DFT results

PBEsol predicts that Hf2ZrNi2Si3 (#12) has an E_f of -1.0 eV atom⁻¹.
r²SCAN gives sulvanite-type Cu3VSe4 an E_f of -0.6 eV atom⁻¹.